Computed values

At the r2SCAN meta-GGA level, Ba5(BO3)3(CN) [C2221] shows a frequency of the most intense Raman mode of 2120 cm⁻¹, an area percentage of the strongest Raman peak of 15, a Raman efficiency dS/dΩ of the most intense line of 36 ×10⁻⁹ per cm per sr, a summed Raman efficiency ΣS_i (all peaks) of 240 ×10⁻⁹ per cm per sr and an orientationally averaged clamped-ion permittivity of 3.08.